DFT results

Task: estimate the GGA-PBEsol result for AgCeGe (P6₃mc, #186).
Answer: unit cell volume (Z = 2) 128.9 Å³